With r2SCAN, we obtain for Al2 Fe2 Ir1 Pd1 Ti2 [No. 115] a plasma energy of 2.74 eV, a Fermi velocity v$_{F}$ (rms) of 3.39 ×10⁵ m/s, a product of resistivity and mean free path of 24.0 ×10⁻¹⁶ Ω m², a lowest plasma frequency ω$_{p}$ of 2.69 eV, a maximum Drude plasma frequency of 2.76 eV and a resistivity–mean free path product along the best axis of 23.7 ×10⁻¹⁶ Ω m². With r2SCAN, we obtain for MnFeAl2 [I4/mmm] a plasma energy of 3.12 eV, a Fermi velocity v$_{F}$ (rms) of 3.24 ×10⁵ m/s, a product of resistivity and mean free path of 17.4 ×10⁻¹⁶ Ω m², a lowest plasma frequency ω$_{p}$ of 3.07 eV, a maximum Drude plasma frequency of 3.23 eV and a resistivity–mean free path product along the best axis of 17.4 ×10⁻¹⁶ Ω m².